α-stannous selenide | rVV10 | unit cell volume (8 atoms) 230.2 Å³
cubic NiTa₂ [Fm3̄m, #225] | EAM (force field) | cell volume V (12 atoms) 199.9 Å³
NaCd26Se26At [R3m] | HSEsol | cell volume (hexagonal axes) 4602 Å³ | number of atoms in the cell 162
monoclinic NaAlP₂Se₆ [C2, #5] | HSE06+D3 | conventional cell volume (Z = 2) 492.8 Å³